{"compound": "triclinic H4Mn7O24P6", "space_group": "P-1", "method": "r2SCAN+U", "effective valence band density of states (300 K) [cm^-3]": 3.6e+20, "energy offset ΔE to the next same-spin valence band [eV]": 0.23, "splitting between the highest spin-up and highest spin-down valence states [eV]": 0.13}
{"compound": "orthorhombic Ce2S5Th", "space_group": "Pnma", "method": "r²SCAN", "effective valence band density of states (300 K) [cm^-3]": 5.9e+20, "energy offset ΔE to the next same-spin valence band [eV]": 0.00, "splitting between the highest spin-up and highest spin-down valence states [eV]": 1.00}